- Ti$_{6}$Ga$_{2}$BC (Fm-3m): PET-MAD-S 1.6 (machine-learned potential) volume of the unit cell (Z = 4) 589.6 Å³, volume per atom 14.74 Å³
- RbYBeS3 (Cmcm): r²SCAN+rVV10 volume of the unit cell 580.8 Å³, number of atoms in the cell 24
- AuCu3-type YIn3 (Pm-3m): r²SCAN volume of the unit cell 98.20 Å³, number of formula units Z 1
- Ta$_{2}$GeSi$_{3}$ (Cm): r²SCAN unit cell volume 178.8 Å³, number of formula units Z 2
- PbHgTe$_{2}$ (R3m): PBE+D3 volume of the unit cell (hexagonal axes, Z = 3) 462.2 Å³
- LaAg$_{3}$O$_{4}$ (Pm-3n): r²SCAN cell volume (Z = 2) 228.8 Å³
- CdZn$_{2}$O$_{3}$ (R3): GGA-PBEsol volume of the unit cell (hexagonal axes, 36 atoms) 470.8 Å³
- BaSnS$_{3}$ (R-3c): HSE unit cell volume (hexagonal axes, Z = 6) 753.5 Å³, volume per atom 25.12 Å³
- zinc telluride (P6$_{4}$22): MACE-MPA-0 (machine-learned potential) unit cell volume 159.4 Å³, number of atoms in the cell 6
- magnesium silicon diphosphide (R-3m): GGA-PBEsol unit-cell volume (hexagonal axes, 12 atoms) 196.6 Å³
- α-Na$_{2}$MgPb: LAK cell volume V (8 atoms) 236.9 Å³, volume per atom 29.62 Å³
- Ta$_{2}$Al$_{4}$C$_{5}$ (R-3m): r²SCAN cell volume (hexagonal axes) 369.9 Å³, number of atoms in the cell 33, volume per atom 11.21 Å³
- Y7Ac8ScO24 (P-1): r²SCAN volume of the unit cell (Z = 1) 630.0 Å³
- RbFeCl3 (No. 15): r²SCAN+U+rVV10 unit cell volume 504.6 Å³, number of atoms in the cell 20
- fluorite-type SrCl2 (Fm-3m): rVV10 unit cell volume 340.2 Å³, number of formula units Z 4
- HgZn$_{2}$Pb (F-43m): GGA-PBEsol cell volume V 341.1 Å³, number of atoms in the cell 16, volume per atom 21.32 Å³
- SrLaMnAlO6 (F-43m): r²SCAN+rVV10 unit-cell volume (Z = 4) 432.8 Å³, volume per atom 10.82 Å³
- AcHfPS$_{2}$ (Pnma): rev-vdW-DF2 conventional cell volume 473.8 Å³, number of formula units Z 4
- Sn$_{4}$S$_{2}$SeTe (R3m): GGA-PBEsol conventional cell volume (hexagonal axes) 624.3 Å³, number of atoms in the cell 24
- GaAsP$_{2}$Se$_{6}$ (R3): DFT-LDA unit cell volume (hexagonal axes) 700.3 Å³, number of atoms in the cell 30
- Ti$_{2}$IrGe$_{2}$ (P4/mnc): r²SCAN volume of the unit cell (20 atoms) 305.3 Å³
- IrRh$_{2}$Te$_{3}$S$_{6}$ (C2/m): GGA-PBEsol unit cell volume (Z = 2) 497.2 Å³, volume per atom 20.72 Å³
- SrBiO$_{2}$Br (Cmcm): r²SCAN+SOC unit cell volume 425.0 Å³, number of formula units Z 4
- niobium(IV) oxide (I4$_{1}$/amd): MACE-MPA-0 (machine-learned potential) cell volume V (Z = 4) 154.0 Å³